Calculated properties

TaNb2In (P4/mmm, tetragonal)
functional: r²SCAN
DOS at EF: 0.52 per eV per atom

Sr3YAg4 (P4/mmm, tetragonal)
functional: r²SCAN
DOS at EF: 0.84 per eV per atom

YNiGa6 (P4/mmm, tetragonal)
functional: r²SCAN
DOS at EF: 0.23 per eV per atom

Zr8Ni21 (P-1)
functional: r²SCAN
DOS at EF: 0.67 per eV per atom